{"formula": "Ca2Pd5SnGe2", "sg": "#127", "xc": "r2SCAN", "maximum ρλ over the transport axes [×10⁻¹⁶ Ω m²]": 24.4}
{"formula": "Hf3Se2", "sg": "#139", "xc": "r2SCAN+rVV10", "maximum ρλ over the transport axes [×10⁻¹⁶ Ω m²]": 125}